- Zn3In2S6 (space group P3m1): SCAN volume of the unit cell 235.4 Å³, number of atoms in the cell 11
- ThCr2Si2-type SrPd$_{2}$Sb$_{2}$: r²SCAN+rVV10 unit cell volume (10 atoms) 234.3 Å³, volume per atom 23.43 Å³